Rb2AgSbS4 [P21/c] by r²SCAN+rVV10 → E_f -0.8 eV/atom
layered perovskite Sr2RuO4, P = 5 GPa by DFT-r2SCAN → calculated bandgap 0.0 eV
PoCl3F [C2/m] by r²SCAN+rVV10 shifted to the HSE06 gap → long-wavelength index of refraction 2.03, ε_∞ 4.12, index of refraction at 589 nm 2.11, Δn(λ → ∞) 0.305, birefringence at 589 nm 0.370, Abbe's number 17
cubic Laves phase HfCo2 by r²SCAN+D3 → total magnetic moment per atom 0.7 μB per atom